{"formula": "triclinic Sr2(Se2O5)(SeO3)", "sg": "#2", "xc": "r2SCAN meta-GGA", "hole mass (at 4° from [11−1]) [m_e]": 5.7, "hole mass (at 8° from [011]) [m_e]": 11, "hole mass (at 20° from the normal to the bc plane) [m_e]": 32}
{"formula": "NaPbMgCl6", "sg": "P-31c", "xc": "r2SCAN+rVV10", "hole mass (in the ab plane) [m_e]": 6.3, "hole mass (along c) [m_e]": 32}
{"formula": "monoclinic RbTl2PaTe4", "sg": "#10", "xc": "r2SCAN+rVV10", "hole mass (at 8° from a) [m_e]": 0.42, "hole mass (along b) [m_e]": 0.78, "hole mass (at 8° from the normal to the ab plane) [m_e]": 2.0}
{"formula": "tetragonal Li3AgO3", "sg": "#136", "xc": "r2SCAN meta-GGA", "hole mass (in the ab plane) [m_e]": 1.6, "hole mass (along c) [m_e]": 11}